* Al1 Sb2 Sr1 (space group C2/c, no. 15), Mössbauer hyperfine parameters of 121Sb: r2SCAN+rVV10 mean isomer shift against InSb 0.51 mm/s
* Eu1 K2 Mg1 Sb2 (space group Pmc2₁, no. 26), Mössbauer hyperfine parameters of 121Sb: r2SCAN+rVV10 mean isomer shift against InSb 1.36 mm/s
* Ni3TiSb2(PO4)6 (space group R3), 121Sb Mössbauer spectrum: r2SCAN meta-GGA mean isomer shift against InSb -1.79 mm/s
* La2Rh4ZnSb3 (space group P-4m2), 121Sb Mössbauer spectrum: r2SCAN meta-GGA mean isomer shift against InSb 2.14 mm/s
* Bi3 Sb2 (space group Cm, no. 8), Mössbauer hyperfine parameters of 121Sb: r2SCAN+rVV10 mean isomer shift against InSb -2.06 mm/s